{"formula": "rhombohedral SnS₂", "sg": "#166", "xc": "optB88-vdW", "volume of the conventional unit cell (hexagonal axes, 27 atoms) [Å³]": 633.3}
{"formula": "monoclinic HgCdAs₄O₁₂", "sg": "#12", "xc": "r2SCAN+rVV10", "volume of the conventional unit cell [Å³]": 402.8, "number of atoms in the cell": 36, "volume per atom [Å³]": 11.19}
{"formula": "HgSbS2", "sg": "R-3m", "xc": "PET-OMat-S (machine-learned potential)", "volume of the conventional unit cell (hexagonal axes) [Å³]": 286.4, "number of atoms in the cell": 12, "volume per atom [Å³]": 23.87}
{"formula": "Mo2P", "sg": "I4/mcm", "xc": "DFT (r2SCAN)", "volume of the conventional unit cell (Z = 4) [Å³]": 168.0}
{"formula": "hexagonal Ir₂B₃", "sg": "#194", "xc": "MS-B86bl", "volume of the conventional unit cell [Å³]": 101.2, "number of atoms in the cell": 10}
{"formula": "Ti2Pd9Bi", "sg": "P4/mmm", "xc": "DFT (r2SCAN)", "volume of the conventional unit cell (12 atoms) [Å³]": 187.1}
{"formula": "cubic C", "sg": "#227", "xc": "DFT-PBE", "volume of the conventional unit cell [Å³]": 45.42, "number of atoms in the cell": 8, "volume per atom [Å³]": 5.678}
{"formula": "monoclinic C₁₂H₂₀CoN₂O₁₂", "sg": "#12", "xc": "r2SCAN+rVV10", "volume of the conventional unit cell [Å³]": 832.2, "number of formula units Z": 2}
{"formula": "cubic PrVO₃", "sg": "#221", "xc": "DFT (r2SCAN)", "remark": "doubtful", "volume of the conventional unit cell (Z = 1) [Å³]": 57.95}
{"formula": "Ca2PtLi", "sg": "Cm", "xc": "PET-OMat-S (machine-learned potential)", "volume of the conventional unit cell [Å³]": 221.7, "number of formula units Z": 2}
{"formula": "cinnabar-type HgSe", "sg": "#152", "xc": "r2SCAN+rVV10", "volume of the conventional unit cell [Å³]": 157.7, "number of formula units Z": 3}
{"formula": "delafossite AgCrO2", "sg": "R-3m", "xc": "rSCAN", "volume of the conventional unit cell (hexagonal axes) [Å³]": 143.6, "number of atoms in the cell": 12}